First-principles data

When Sc3IrO (scandium iridium oxide) in R-3c is calculated with DFT (r2SCAN), the states at Fermi level with spin-orbit coupling is 0.87 per eV per atom and the cohesive energy with spin-orbit coupling is 6.05 eV/atom.
We ran DFT (r2SCAN) on AgCuGa2Se4 (silver copper gallium selenide) in I-4 and found that its vibrational free energy (50 K) is 26 meV/atom, its vibrational free energy (100 K) is 20 meV/atom, its vibrational free energy (200 K) is -3 meV/atom, its vibrational free energy (298 K) is -38 meV/atom, its vibrational free energy (600 K) is -188 meV/atom and its vibrational free energy (1000 K) is -446 meV/atom.
We ran r2SCAN+rVV10 on LaPrH2Cl4 in P-6m2 (remark: 4f levels left out) and found that its theoretical least direct gap is 4.64 eV.
When NiCrF6 in R-3 is calculated with hybrid DFT (HSE06), the theoretical band gap is 2.5 eV.
When CeIrGe (cerium iridium germanide) in Pnma is calculated with DFT (r2SCAN), the site moments (Ce) is 0.61 μB and the site moments (Ge) is 0.04 μB.
We ran DFT (r2SCAN) on Sr2Mg3S5 (strontium magnesium sulfide) in C2/m and found that its volume is 22 Å³/atom.
When In2Al5As6Sb in R3m ((0001) in-plane biaxial strain of -1.5%) is calculated with MACE-MPA-0+D3(BJ) (machine-learned potential), the volume is 24 Å³/atom.
When a neutral uranium vacancy in Ba2UNiO6 (barium uranium nickel oxide) in Fm-3m (periodic cell with 40 atoms) is calculated with DFT-PBEsol (remark: doubtful: the moment doesn't fit the electron count, so bands are partly filled on this k-mesh), the net spin moment of the cell is 5.554 μB and the largest spin moment on one atom is 0.899 μB.